Calculated properties

When HgCdAsBr (space group Pmma) is calculated with r2SCAN+D4, the ⁷⁵As nuclear quadrupole resonance (NQR) frequency is 22.1 MHz.